| Compound | Space group | Method | Result | experimental value |
|---|---|---|---|---|
| tetragonal ZnAg₂SiTe₄ | I4̄, #82 | r2SCAN | ordinary index of refraction no (E ⊥ c) 3.047; refractive index nc (E ∥ c) 3.039 | - |
| monoclinic BaSi₇N₁₀ | Pc, #7 | r2SCAN | n for E ∥ (θ = 28° from z, φ = 0° from x) 2.012; refractive index nb (E ∥ b) 2.018; n for E ∥ (θ = 62° from z, φ = 180° from x) 2.027 | - |
| Cs2TeO3 | P321 | r2SCAN and r2SCAN+rVV10 | ordinary index of refraction no (E ⊥ c) 1.709; refractive index nc (E ∥ c) 1.672 | - |
| hexagonal MoSeS | P6̄m2, #187 | r2SCAN | ordinary index of refraction no (E ⊥ c) 3.940; refractive index nc (E ∥ c) 2.525 | - |
| AgGaSiSe4 | I-4 | r2SCAN | ordinary index of refraction no (E ⊥ c) 2.640; refractive index nc (E ∥ c) 2.632 | - |
| monoclinic Be₂ZnTe₃ | Cc, #9 | r2SCAN | n for E ∥ (θ = 37° from z, φ = 180° from x) 2.676; refractive index nb (E ∥ b) 2.689; n for E ∥ (θ = 53° from z, φ = 0° from x) 2.695 | - |
| orthorhombic Zn₄CdTe₄Se | Imm2, #44 | r2SCAN and r2SCAN+rVV10 | na 2.752; refractive index nb (E ∥ b) 2.740; refractive index nc (E ∥ c) 2.756 | - |
| monoclinic Be₂RbF₅ | C2, #5 | r2SCAN | n for E ∥ (θ = 1° from z, φ = 0° from x) 1.354; refractive index nb (E ∥ b) 1.356; n for E ∥ (θ = 89° from z, φ = 180° from x) 1.360 | Be2RbF5 (phase not stated): refractive index = 1.332 (mean index) |
| tetragonal SnZn₂SiP₄ | I4̄, #82 | r2SCAN | ordinary index of refraction no (E ⊥ c) 3.154; refractive index nc (E ∥ c) 3.166 | - |